formula & space group & system & method & tensile surface stress averaged over directions [N/m] \\
\hline
Sr5YSe6 & C2/m & (131) surface, ending in Se over Sr5YSe4 & r2SCAN+rVV10 & 0.8 \\
(110)-oriented C15 CaPt$_2$ surface & Fd-3m & top layer half a plane of Pt, then CaPt & r²SCAN & 1.5 \\
IrSn2 & Fm-3m & (111) surface, ending in Sn over Ir & r²SCAN & 1.5 \\
(001)-oriented monoclinic Pd$_9$Te$_4$ surface & P2$_1$/c & top layer Pd, then Pd and Pd & r²SCAN & -0.4 \\
(101)-oriented tetragonal Ti$_3$Mn$_2$In surface & P4/mmm & top layer half a plane of TiIn, then Ti & r²SCAN & 2.2 \\
(001)-oriented tetragonal LiIrSn$_4$ surface & I4/mcm & top layer half a plane of Li, then 2 Sn & r²SCAN & 0.0 \\
SmPt4In & F-43m & (100) surface, ending in half a plane of Sm over 2 Pt & r²SCAN & 2.3 \\
WAl2 & P6422 & (11-21) surface, ending in WAl2 over WAl2 and WAl2 & r²SCAN & 2.7 \\
(001)-oriented orthorhombic EuSi$_6$ surface & Cmcm & top layer half a plane of Eu, then Si & r²SCAN & 2.7 \\
(100)-oriented monoclinic SrLaO surface & C2/m & top layer Sr, then Sr and 2 La & r2SCAN+rVV10 & 0.1 \\
Cu2ZnSnS4 & Pmn21 & (110) surface, ending in S over Zn & r²SCAN & -0.2 \\
(001)-oriented TiNiSi-type MnCoSi surface & - & top layer Mn, then Si & r²SCAN & 0.2 \\